SrV(PO4)2 (space group C2/m) by r²SCAN+U and HSE06 -> frequency ω of the strongest infrared-active mode 919 cm-1, intensity of the strongest IR band 3704 km/mol, total integrated IR intensity 14045 km/mol, maximum polar-mode LO frequency ωLO 1197 cm-1